{"formula": "BiF6HgLi", "sg": "P3", "xc": "DFT-PBEsol", "unit cell volume [Å³]": 110.1, "number of formula units Z": 1}
{"formula": "NaCuTa2N4", "sg": "P-3m1", "xc": "DFT-r2SCAN", "unit cell volume [Å³]": 96.96, "number of atoms in the cell": 8}
{"formula": "AuCsTe", "sg": "Pmma", "xc": "r2SCAN+rVV10", "unit cell volume (Z = 2) [Å³]": 233.3}
{"formula": "sodium iodide", "sg": "P6_3/mmc", "xc": "r2SCAN+rVV10", "unit cell volume [Å³]": 131.0, "number of formula units Z": 2}
{"formula": "AlInSSe", "sg": "Pm", "xc": "rev-vdW-DF2", "unit cell volume [Å³]": 208.3, "number of formula units Z": 2}
{"formula": "AlAuNi2", "sg": "Pmmn", "xc": "DFT-r2SCAN", "unit cell volume (8 atoms) [Å³]": 102.4}
{"formula": "C7Si5", "sg": "Amm2", "xc": "rev-vdW-DF2", "unit cell volume [Å³]": 317.5, "number of formula units Z": 2, "volume per atom [Å³]": 13.23}
{"formula": "CuO2Tl", "sg": "R-3m", "xc": "PET-OMat-S (machine-learned potential)", "unit cell volume (hexagonal axes, Z = 3) [Å³]": 192.3}
{"formula": "CCu3Te", "sg": "Amm2", "xc": "DFT-PBE", "unit cell volume [Å³]": 141.1, "number of atoms in the cell": 10}
{"formula": "CaCO3", "sg": "C2/m", "xc": "DFT-PBEsol", "unit cell volume (Z = 4) [Å³]": 234.2}
{"formula": "As2In5N2Sb", "sg": "R3m", "xc": "PET-OMAD-S (machine-learned potential)", "unit cell volume (hexagonal axes) [Å³]": 711.7, "number of atoms in the cell": 30}
{"formula": "Ag4O12PaSb3", "sg": "R3m", "xc": "DFT-r2SCAN", "unit cell volume (hexagonal axes, 60 atoms) [Å³]": 874.2}
{"formula": "TaNb3Pt", "sg": "Cm", "xc": "DFT-PBEsol", "unit cell volume [Å³]": 168.7, "number of atoms in the cell": 10}
{"formula": "NaBC", "sg": "P63/mmc", "xc": "WC", "unit cell volume [Å³]": 56.88, "number of atoms in the cell": 6}
{"formula": "BaTaO2N", "sg": "P4/mmm", "xc": "r2SCAN+rVV10", "unit cell volume [Å³]": 68.50, "number of formula units Z": 1, "volume per atom [Å³]": 13.70}
{"formula": "Cl7RbSn3", "sg": "C2/m", "xc": "r2SCAN+rVV10", "unit cell volume (22 atoms) [Å³]": 621.3}
{"formula": "LaOSbZn", "sg": "P4/nmm", "xc": "DFT-HSE06", "unit cell volume [Å³]": 171.9, "number of formula units Z": 2}
{"formula": "AgMg2Pt", "sg": "P4/mmm", "xc": "DFT-r2SCAN", "unit cell volume (4 atoms) [Å³]": 67.17, "volume per atom [Å³]": 16.79}
{"formula": "AgAuSn3", "sg": "C2", "xc": "MACE-MPA-0 (machine-learned potential)", "unit cell volume [Å³]": 486.4, "number of formula units Z": 4, "volume per atom [Å³]": 24.32}
{"formula": "MoSe8V2W", "sg": "Cm", "xc": "rev-vdW-DF2", "unit cell volume [Å³]": 479.4, "number of atoms in the cell": 24, "volume per atom [Å³]": 19.97}
{"formula": "Ca2ScRhO6", "sg": "P21/c", "xc": "DFT-r2SCAN", "unit cell volume (Z = 2) [Å³]": 235.4}
{"formula": "Ag2AuIn", "sg": "P3m1", "xc": "rVV10", "unit cell volume (4 atoms) [Å³]": 79.53, "volume per atom [Å³]": 19.88}
{"formula": "Hf3N4Nb", "sg": "C2/c", "xc": "PET-MAD-S 1.6 (machine-learned potential)", "unit cell volume [Å³]": 367.3, "number of atoms in the cell": 32}
{"formula": "HfPTa2", "sg": "I-4", "xc": "DFT-r2SCAN", "unit cell volume [Å³]": 545.9, "number of atoms in the cell": 32}
{"formula": "Cd2Pb2S5Sn", "sg": "Cm", "xc": "DFT-PBEsol", "unit cell volume (Z = 2) [Å³]": 460.0}
{"formula": "BaF2HfO2", "sg": "R3m", "xc": "DFT-PBE", "unit cell volume (hexagonal axes, Z = 3) [Å³]": 269.6, "volume per atom [Å³]": 14.98}
{"formula": "Ag2Pt", "sg": "P-3m1", "xc": "PET-MAD-S 1.6 (machine-learned potential)", "unit cell volume [Å³]": 49.49, "number of formula units Z": 1}
{"formula": "CuNi2Pt2Ru3", "sg": "Fmmm", "xc": "DFT-HSE06", "unit cell volume [Å³]": 414.5, "number of atoms in the cell": 32}
{"formula": "Sc4Ta3NbO16", "sg": "C2", "xc": "DFT-r2SCAN", "unit cell volume [Å³]": 562.9, "number of atoms in the cell": 48}
{"formula": "Ag2BaCd4SrZn2", "sg": "Amm2", "xc": "MACE-MPA-0 (machine-learned potential)", "unit cell volume (20 atoms) [Å³]": 514.9}
{"formula": "Au3Br6CsLi2", "sg": "C2/m", "xc": "DFT-r2SCAN", "unit cell volume (Z = 2) [Å³]": 802.8}
{"formula": "In3Ga2PSb4", "sg": "Imm2", "xc": "PET-MAD-S 1.6 (machine-learned potential)", "unit cell volume [Å³]": 610.2, "number of atoms in the cell": 20, "volume per atom [Å³]": 30.51}